Simulation summary

Task: estimate the r²SCAN result for LaAuOTe in Cmme.
Answer: static dielectric constant ε_0 18.4

Q: What does r²SCAN give for BaBSe3 in P1, No. 1 (in the BaBS3 lattice)?
A: The static dielectric constant ε_0 is 9.1.